Computed values

LiVSe3 [Cm] | DFT (r2SCAN) | unit cell volume 257.9 Å³ | number of atoms in the cell 10
VNi2Si3 [P-4m2] | DFT (r2SCAN) | unit cell volume (6 atoms) 79.25 Å³